Calculated properties

Q: What does GGA-PBEsol give for tetragonal ZrMo2CN2 [I4mm, #107] (remark: without LO-TO splitting)?
A: The maximum zone-center phonon frequency (no LO-TO splitting) is 706 cm^-1.

Task: estimate the r2SCAN with independent particles and HSE06's gap result for monoclinic LiBO2 [C2/m, #12] (gap: HSE06, wavelength: 589, thickness: 500).
Answer: polarization anisotropy of the absorption onset 0.59 eV, optical absorption coefficient α at 589 nm 0.00 per μm, photovoltaic efficiency limit for an absorber thickness of 500 nm 0.0 %, high-frequency dielectric constant ε∞ in the independent-particle approximation 2.57 and Abbe's number 67.2